First-principles data

crystal	space group	case	functional	remark	net magnetization [μB per atom]	expt.
PuPt	Cmcm	-	r2SCAN	-	0.00	saturation moment per atom = 0.1 μB (CrB type, approximate, magnetization)
LiCaCoF6	C2/c	-	r2SCAN+U	-	0.00	-
PtPd3Ni4	I4/mmm	(100) surface, 3.8 Å film	PBEsol	-	0.57	-
Cs8Na2In2OS7	P1	-	r2SCAN+rVV10	-	0.00	-
Gd3ScO	Pm-3m	at 1.5 GPa	WC	not the ground state	4.31	-
Cu2CdO2	P-4c2	-	r2SCAN+rVV10	-	0.00	-
Sr2Mg3S5	I4/mmm	-	r2SCAN	-	0.00	-
CrRh2Pb	I4/mmm	-	rSCAN	-	0.00	-
Cs2MgSiS4	C2/c	-	HSE06	-	0.00	-
Hf3C2As	P63/mmc	-	r2SCAN+rVV10	-	0.00	-
MoAt3	P63/mcm	-	r2SCAN+rVV10	-	0.00	-
Sr2BiRhO6	C2/m	-	r2SCAN	-	0.00	-
Sc9Mo11Ge4Si12	Pm	-	r2SCAN	-	0.00	-
WTe2 (tungsten ditelluride)	Pmn21	-	optB86b-vdW	-	0.00	-
Na2CrNpO6	P21/c	-	r2SCAN	-	0.30	-
Mn2As (dimanganese arsenide)	P4/nmm	-	r2SCAN	-	2.49	-
CuCr2O6	P-1	-	r2SCAN+U	-	0.11	-
ZrCoPtAl	F-43m	same cell size and shape as TiCoPtAl	BLYP	-	0.28	-
Cs16KCu15Se16	C2/m	-	HSEsol	-	0.00	-
CuSc2O3(TeO3)	Pc	-	r2SCAN+rVV10	the magnetic order is undecided	0.00	-
Yb5Co4Ge10	P4/mbm	-	r2SCAN	-	0.00	-
Cu4P2O9	Pnma	same cell size and shape as Ni4P2O9	r2SCAN+rVV10	-	0.27	-
Li4Ag4Sn	I4/mmm	-	r2SCAN+rVV10	-	0.00	-
NaCuPuCl6	P-31c	-	r2SCAN+U+rVV10	-	0.44	-
ordered ZnTe0.2Se0.8	I-4m2	-	r2SCAN	-	0.00	-
CeAuZn	Pnma	-	r2SCAN	the magnetic order is undecided	0.00	-
La15FeGe9	P63mc	-	r2SCAN	-	0.05	-
Sc5HfZn6	Cmmm	-	r2SCAN	-	0.10	-
FeIr3	C2/m	-	r2SCAN	-	0.00	-
CeN (cerium nitride)	Fm-3m	-	vdW-DF2	-	0.39	-
Ca2Ru2O7	Ima2	-	r2SCAN	-	0.00	-
Na2NiSiO4	P2/m	-	r2SCAN	-	0.00	-